C12H30O24Sm2 in No. 2
functional: r2SCAN+rVV10
mean electron mass: 8.80 m_e